With GGA-PBEsol, we obtain for HfZrCo$_2$Zn$_2$ (Pm, no. 6) a volume of the unit cell (6 atoms) of 88.18 Å³.

Calculations on TaNb$_4$C$_5$ (Immm, no. 71) with r²SCAN yield a volume of the unit cell of 224.4 Å³ and a number of atoms in the cell of 20.

With r2SCAN+U, we obtain for Mg$_3$W$_2$O$_{10}$ (P$\bar{1}$, no. 2) a volume of the unit cell of 338.7 Å³, a number of atoms in the cell of 30 and a volume per atom of 11.29 Å³.

Calculations on Ga3AlPAs3 (P3m1) with GGA-PBEsol yield a volume of the unit cell of 176.3 Å³ and a number of atoms in the cell of 8.

With PET-MAD-S 1.6 (machine-learned potential), we obtain for RbSrRhF6 (F-43m) a volume of the unit cell of 526.6 Å³ and a number of atoms in the cell of 36.

With r²SCAN, we obtain for LaAuSn (P6$_3$mc, no. 186) a volume of the unit cell (Z = 2) of 158.0 Å³.

Calculations on Cd$_3$BeS$_2$Se$_2$ (R3m, no. 160) with LDA yield a volume of the unit cell (hexagonal axes) of 550.0 Å³, a number of formula units Z of 3 and a volume per atom of 22.92 Å³.

Calculations on BiSbO$_4$ (bismuth antimonate) (I4$_1$/a, no. 88) with HSE06 yield a volume of the unit cell (Z = 4) of 325.9 Å³.